Computed values

Tl2CdSnO6 (R3) was studied in DFT (r2SCAN), where its electron band mass equals 0.13 m0.

CsRb2CdF5 (Immm) was studied in DFT (r2SCAN), where its electron band mass equals 0.51 m0.

Bi4SSeTe4 (Cm) was studied in DFT (LDA), where its electron band mass equals 0.15 m0.

Within DFT (PBEsol), Ba4AlIn3Sn4H4 (P3m1) (remark: doubtful) is found to have an electron band mass of 0.31 m0.

C13H16ClNOS (P-1) was studied in r2SCAN+rVV10, where its electron band mass equals 15.00 m0.

Within DFT (r2SCAN), CsAu(N3)4 (C2/c) is found to have an electron band mass of 4.70 m0.

Within hybrid DFT (HSE06), Cs2SeS2 (Cmc21) is found to have an electron band mass of 0.63 m0.

KZn4AsP2 (R-3m) was studied in DFT (r2SCAN), where its electron band mass equals 0.32 m0.

HgInAlTe4 (I-4) was studied in HISS+SOC, where its electron band mass equals 0.15 m0.

Within r2SCAN+rVV10, Pb5S2I6 (C2/m) is found to have an electron band mass of 0.48 m0.

Ba12FeSi3S20 (Pm) was studied in r2SCAN+rVV10, where its electron band mass equals 3.50 m0.

C4O6 (P21/c) was studied in MGGAC, where its electron band mass equals 0.76 m0.